Mg3Pd7P4 (C2/m) by r²SCAN => spectral reflectance R(λ) at 450 nm 43 %, spectral reflectance R(λ) at 550 nm 42 %, spectral reflectance R(λ) at 633 nm 48 %, spectral reflectance R(λ) at 650 nm 50 %
AlBGa<sub>3</sub>N<sub>5</sub> (#160) by r²SCAN => volume 10.1 Å3/atom
Fe<sub>8</sub>PtTa<sub>3</sub> (#160) by r2SCAN with spin–orbit coupling => magnetization due to electron spin 1.22 T
ThCr2Si2-type As<sub>2</sub>BaPd<sub>2</sub> by r2SCANh => volume 21.0 Å3/atom